According to HISS, AgLa2Rh2 (P2/m, no. 10) has a unit cell volume (5 atoms) of 119.4 Å³.
At the revTPSS level, AgAsCa (P-62m, no. 189) shows a unit cell volume of 189.6 Å³ and a number of atoms in the cell of 9.
According to PET-OMAD-S (machine-learned potential), Al5As2P2Sb (Imm2, no. 44) has a unit cell volume of 458.4 Å³ and a number of formula units Z of 2.
According to r2SCAN, TaVNiIr (Pmmm) has a cell volume of 55.56 Å³, a number of formula units Z of 1 and a volume per atom of 13.89 Å³.
At the r2SCAN level, Au2Si2Sr (P4/nmm, no. 129) shows a unit-cell volume of 199.4 Å³ and a number of formula units Z of 2.
According to PET-OMat-S (machine-learned potential), high quartz (O2Si) has a unit-cell volume of 126.2 Å³ and a number of atoms in the cell of 9.
At the BEEF-vdW level, Ga2SSb2Se5 (P-3m1, no. 164) shows a unit cell volume of 260.7 Å³ and a number of formula units Z of 1.
According to r2SCAN, ordered Sr0.375Ca0.625 (Cmmm, no. 65) has a volume of the unit cell of 766.6 Å³ and a number of atoms in the cell of 16.
According to r2SCAN+D3(BJ)-ATM+SOC, Ag3Bi2K3 (R-3m, no. 166) has a cell volume V (hexagonal axes) of 743.2 Å³ and a number of formula units Z of 3.
According to MACE-MPA-0 (machine-learned potential), CHfN2Nb2 (C2/m, no. 12) has a unit cell volume of 136.6 Å³ and a number of atoms in the cell of 12.
According to Stillinger-Weber (force field), ordered Cd0.2Zn0.8S (R3m, no. 160) has a unit cell volume (hexagonal axes) of 621.8 Å³, a number of atoms in the cell of 30 and a volume per atom of 20.73 Å³.
At the r2SCAN level, Ag4Al7 (C2/m, no. 12) shows a unit cell volume of 359.0 Å³ and a number of atoms in the cell of 22.
According to HSE06, Cu2MgS2Se2Si (Fmm2, no. 42) has a cell volume V (32 atoms) of 653.8 Å³.
At the HSE06 level, AuCa2P (R3m, no. 160) shows a unit-cell volume (hexagonal axes) of 330.9 Å³ and a number of atoms in the cell of 12.
According to r2SCAN, AuCa2Sn (P4/mmm, no. 123) has a unit-cell volume of 102.8 Å³, a number of formula units Z of 1 and a volume per atom of 25.71 Å³.
According to r2SCAN+D3, Lu5Si3 (P63/mcm, no. 193) has a unit cell volume of 350.1 Å³, a number of atoms in the cell of 16 and a volume per atom of 21.88 Å³.
According to r2SCAN, AlNi2 (Cmc21, no. 36) has a cell volume of 139.6 Å³ and a number of atoms in the cell of 12.
According to MACE-MPA-0 (machine-learned potential), Ni3Si (Fm-3m, no. 225) has a unit cell volume of 172.6 Å³ and a number of formula units Z of 4.
According to r2SCAN, HgO6Sn2Zn (R3, no. 146) has a cell volume V (hexagonal axes, 30 atoms) of 360.6 Å³.
According to optB86b-vdW, PtZn3 (I4/mmm, no. 139) has a unit-cell volume of 113.2 Å³, a number of atoms in the cell of 8 and a volume per atom of 14.15 Å³.
According to LDA, GaIrMgTi (F-43m, no. 216) has a unit-cell volume of 231.1 Å³, a number of formula units Z of 4 and a volume per atom of 14.44 Å³.
At the HSEsol level, Cd3SnTe12Zn8 (P1, no. 1) shows a unit-cell volume of 725.0 Å³ and a number of formula units Z of 1.
At the HSE06 level, Ba2CuO3 (Immm) shows a unit-cell volume (Z = 2) of 203.8 Å³ and a volume per atom of 16.99 Å³.
According to PET-OMat-S (machine-learned potential), CdLiPtTa (F-43m, no. 216) has a unit cell volume (16 atoms) of 259.0 Å³.
At the r2SCAN level, HgNdRuSi (P4/nmm, no. 129) shows a volume of the conventional unit cell (8 atoms) of 176.2 Å³.
According to PBE, 2H-AlP has a unit-cell volume (Z = 2) of 83.44 Å³.
At the r2SCAN level, Fe3NTi3 (Fd-3m, no. 227) shows a cell volume (Z = 16) of 1380 Å³ and a volume per atom of 12.32 Å³.
At the r2SCAN+rVV10 level, Mg29Ga2Te32 (P-42m) shows a cell volume (63 atoms) of 2101 Å³ and a volume per atom of 33.35 Å³.
At the MACE-MPA-0 (machine-learned potential) level, F6GeK2Mn (R-3, no. 148) shows a cell volume (hexagonal axes, Z = 3) of 498.6 Å³.
At the HSE06 level, Al2As3B4PSb2 (Cm, no. 8) shows a volume of the unit cell (Z = 2) of 425.8 Å³.
At the r2SCAN level, Sr6ZrO8 (Fm-3m) shows a cell volume V of 1044 Å³, a number of atoms in the cell of 60 and a volume per atom of 17.40 Å³.
At the PBEsol level, BaTi4O9 (Pmmn) shows a cell volume V (28 atoms) of 345.3 Å³ and a volume per atom of 12.33 Å³.